Calculated properties

compound & space group & method & remark & highest phonon wavenumber at q = 0 (without LO–TO splitting) [cm^-1] \\
\hline
Tl2HgSnTe4 & I-42m, #121 & r2SCAN+rVV10 & without LO-TO splitting & 186 \\
hexagonal Laves phase MoBe$_{2}$ & - & r2SCAN meta-GGA & without LO-TO splitting & 694 \\